Calculated properties

crystal, space group, system, method, result
Ti4NiPt, P4/nmm, 2 + 2 superlattice, HSE06, heat of formation -0.52 eV per atom
GaMn₂N, "P6₃/mmc, hexagonal", -, r2SCAN, principal EFG component V_zz at the Mn site -0.81 ×10²¹ V/m²; asymmetry parameter of the electric field gradient at Mn 0.86; Mn NQCC (absolute value) 6.44 MHz; maximum manganese nuclear quadrupole resonance (NQR) frequency 1.74 MHz; principal EFG component V_zz at the Ga site -11.4 ×10²¹ V/m²; asymmetry parameter of the electric field gradient at Ga 0.24
Mn3CuAl4, Pmmm, -2.4% biaxial strain in the (001) plane, BLYP, density of states within about 0.2 eV of the Fermi energy 0.775 states/eV per atom; spin polarisation of the electronic states near the Fermi level -52.35 %; largest on-site spin moment 1.792 Bohr magnetons
Ca2ScN3, Immm, -, MACE-MPA-0 (machine-learned potential), min. optical phonon freq. at Γ (imag. as negative) 114.3 cm⁻¹
Ga₇Mg₂Zn₂, "C2/m, monoclinic", -, r2SCAN, mean atomic volume 18.4 A^3/atom
OZn, "R3m, rhombohedral", evaluated at temperature T = 300 K, r2SCAN, size of cubic forces relative to harmonic forces in per cent for classical thermal motion 22; percentage contribution of four-phonon processes to the scattering of heat-carrying phonons 14; coherence contribution to lattice thermal conductivity in percent 1
PtScZn₃, "Pm3̄m, cubic", -, r2SCAN, g(E_F) 0.49 per eV per atom
orthorhombic Al₂O₁₂W₃, -, -, "revTPSS, Reuss's bound, as under hydrostatic pressure", compression modulus 55 GPa
film of Ta₂O₅(100) on ZnTe(110), -, -, r2SCAN+rVV10, work of separation (WoS) 0.277 J m-2; smallest cross-interface atomic separation 2.05 angstrom; dipole-induced potential shift at the interface 0.191 eV
TiNiIr, P63/mmc, -, r2SCAN, "resistivity × MFP, worst axis 12.9 ×10⁻¹⁶ Ω m²"
BiInS2, C2/m, -, r2SCAN+rVV10, percent expansion of the a axis for 1% volume expansion 0.24; percent change in lattice parameter b per 1% change in volume 0.27; relative change in cell parameter c (%) for a relative volume change of 1% 0.50
AsScY, "I4/mmm, tetragonal", -, r2SCAN, average imaginary part of the interband relative permittivity (800–2500 nm) 15
HfInSe₂, "R3̄m, rhombohedral", -, PET-OMat-S (machine-learned potential), Voigt–Reuss–Hill shear modulus 13.61 GPa; modulus of elasticity (Hill average) 36.22 GPa; C11 78.13 GPa; C12 21.85 GPa; C13 12.27 GPa; C33 72.71 GPa
C₄HfTa₃, "Pm3̄m, cubic", -, r2SCAN, calculated band gap E_g 0.00 eV
Ac₂FNTe, "I4̄m2, tetragonal", -, r2SCAN+rVV10, energy above the hull (EAH) 0.0 meV atom⁻¹; cohesive energy per atom 5.74 eV per atom; volumetric mass density 8.25 g/cm3; formation energy E_f calculated with spin–orbit coupling (SOC) -2.555 eV per atom
ThSe2, Pnma, "(100) surface, ending in Se over Se, from the bulk band edges", r2SCAN+rVV10, E_vac − E_CBM 5.35 eV